Crystal; Symmetry; System; Method; Result
Ti2MnPt2CuGa2; P-4m2; -; DFT-r2SCAN; Fermi-level DOS including spin-orbit effects 0.47 per eV per atom
La4GeS2; Cmcm; -; r2SCAN+rVV10; "E_coh 5.56 eV per atom; density ρ 5.74 g/cm3"
Au2InSbSe4; P1; at 300 K; r2SCAN+rVV10; "phononic part of the thermal conductivity for heat flow along the crystallographic a axis 0.40 W/m·K; κ_lat (b axis) 0.54 W/m·K; LTC along the c-axis 0.49 W/m·K"
AgCu3; P4/mmm; -; DFT-HSE06; N(E) within ~0.2 eV of E_F 0.224 states/eV per atom
IrPSe; Pca2_1; Ir-193 Mossbauer data; DFT-r2SCAN; isomer shift at Ir nuclei with respect to a metallic Ir absorber -0.04 mm/s
La4Co3MnO12; P-1; -; r2SCAN+U; "square root of the a-axis mean-square displacement of La at 298 K 0.071 Å; b-axis RMS displacement of La at 298 K 0.075 Å; rms thermal displacement of La atoms parallel to c at 298 K 0.072 Å; square root of the a-axis mean-square displacement of Co at 298 K 0.058 Å; b-axis RMS displacement of Co at 298 K 0.059 Å; rms thermal displacement of Co atoms parallel to c at 298 K 0.060 Å"
CaRhF6; P312; -; DFT-r2SCAN; effective mass of electrons 31.00 m0
KAg2PSe4; I-42m; -; r2SCAN+rVV10; VB1–VB2 splitting 1.00 eV
RhCu2; P-3m1; -; DFT-r2SCAN; resistivity–mean free path product along the worst axis 11.9 ×10⁻¹⁶ Ω m²
rubidium tetracyanoplatinate(101); Imma; terminated by N over C, from the bulk band edges; DFT-r2SCAN; surface ionization potential 6.3 eV
hafnium germanate; I4_1/a; -; HSE06+D3; ΔH_f -2.8 eV per atom
MnAsTe4; P2/m; -; r2SCAN with spin–orbit coupling; Mn orbital magnetic moment (spin quantization axis along b) 0.064 Bohr magnetons
Ti8Se3; C2/m; -; DFT-r2SCAN; ΔH_f -0.8 eV per atom
LiBaBS3; P21/c; -; r2SCAN shifted to the HSE06 gap; "refractive index at 589 nm in a direction 28° from the a axis 2.05; index of refraction along b at a wavelength of 589 nm 2.26; refractive index (589 nm, 54° from c) 2.30"
tetragonal Pb2ZrTiO6(100) [perovskite (110)]/tetragonal CuGaSe2(110) interface; -; -; r2SCAN+rVV10 with HSE06 band edges; VBO (film relative to the substrate) -2.06 eV
V4Mn3Ir; Pmmm; -; DFT-r2SCAN; "magnetisation μ_0M 0.021 T; spin polarization at the Fermi level -21 %"